Calculated properties

orthorhombic AgBC4P2N2 (space group Cmm2, orthorhombic)
functional: PBEsol
unit-cell volume (Z = 2): 438.6 Å³

orthorhombic BaSrPdO3 (barium strontium palladium oxide) (space group Imm2, orthorhombic)
functional: r²SCAN
unit-cell volume: 195.7 Å³
number of formula units Z: 2
volume per atom: 16.31 Å³

monoclinic Pd-Au-Ga compound Pd4Au5Ga (space group C2/m, monoclinic)
functional: r²SCAN
unit-cell volume (Z = 2): 323.8 Å³

orthorhombic TiMo3B4 (titanium molybdenum boride) (space group Pmm2, orthorhombic)
functional: optB86b-vdW
unit-cell volume: 82.20 Å³
number of formula units Z: 1

hexagonal Ti7Nb3Ga3Sb3 (titanium niobium gallium antimonide) (space group P-62m, hexagonal)
functional: r2SCAN+rVV10
unit-cell volume: 279.4 Å³
number of atoms in the cell: 16

rhombohedral KS3Br (space group R3m, rhombohedral)
functional: PBEsol+D3(BJ)
unit-cell volume (hexagonal axes, Z = 3): 417.7 Å³
volume per atom: 27.84 Å³

LiRuGa2 (space group Fm-3m)
functional: r²SCAN
unit-cell volume: 216.2 Å³
number of formula units Z: 4

monoclinic Li2TiVO4 (lithium titanium vanadium oxide) (space group P2/m, monoclinic)
functional: r2SCAN+U
unit-cell volume (Z = 1): 72.72 Å³

rhombohedral ScIn2GaO6 (scandium indium gallium oxide) (space group R3, rhombohedral)
functional: MACE-MPA-0 (machine-learned potential)
unit-cell volume (hexagonal axes, Z = 3): 362.5 Å³
volume per atom: 12.08 Å³

hexagonal Cs2RbCo3F9 (cesium rubidium cobalt fluoride) (space group P63/mmc, hexagonal)
functional: PBE+U
unit-cell volume (30 atoms): 482.1 Å³

FeSi2S5 (space group C2221)
functional: r²SCAN
unit-cell volume (Z = 4): 683.2 Å³

Hf4ZrAl (space group P-6)
functional: PBEsol
unit-cell volume: 124.0 Å³
number of formula units Z: 1
volume per atom: 20.66 Å³

wurtzite aluminium antimonide
functional: PBE
unit-cell volume (4 atoms): 121.0 Å³

orthorhombic PdPtNi4B2 (palladium platinum nickel boride) (space group Amm2, orthorhombic)
functional: HSE12+SOC
remark: doubtful: it relaxed to a cell whose proportions differ from the given one's by over 8%
unit-cell volume (16 atoms): 164.7 Å³

double perovskite Sr2HoSbO6
functional: r²SCAN
unit-cell volume (Z = 2): 279.2 Å³

rhombohedral Zn2Ga2O5 (zinc gallium oxide) (space group R3m, rhombohedral)
functional: r2SCAN+D3(BJ)
unit-cell volume (hexagonal axes, Z = 3): 291.5 Å³
volume per atom: 10.80 Å³

orthorhombic CsSmSiS4 (space group P212121, orthorhombic)
functional: HSE06
unit-cell volume (28 atoms): 789.0 Å³

tetragonal strontium hydride chloride (SrHCl) (space group P4/nmm, tetragonal)
functional: rev-vdW-DF2
unit-cell volume (6 atoms): 117.3 Å³
volume per atom: 19.55 Å³

trigonal Ca3Mg2Au2P4 (calcium magnesium gold phosphide) (space group P-3m1, trigonal)
functional: r²SCAN
unit-cell volume (Z = 1): 233.2 Å³
volume per atom: 21.20 Å³

tetragonal Li2ZnSiS4 (space group I-4, tetragonal)
functional: r²SCAN
unit-cell volume: 309.7 Å³
number of atoms in the cell: 16

W2CoPt (space group Pmmm)
functional: PBEsol
unit-cell volume (Z = 1): 56.03 Å³
volume per atom: 14.01 Å³

tetragonal MoSiC2 (space group P-4m2, tetragonal)
functional: SevenNet-l3i5 (machine-learned potential)
remark: doubtful: it relaxed to a cell whose proportions differ from the given one's by over 8%
unit-cell volume: 45.81 Å³
number of atoms in the cell: 4

orthorhombic thallium lead triiodide (TlPbI3) (space group Cmcm, orthorhombic)
functional: r2SCAN+rVV10
unit-cell volume: 812.2 Å³
number of atoms in the cell: 20

monoclinic Ag2SrCaMg2Si2N6 (space group C2, monoclinic)
functional: HSE06
unit-cell volume: 357.6 Å³
number of formula units Z: 2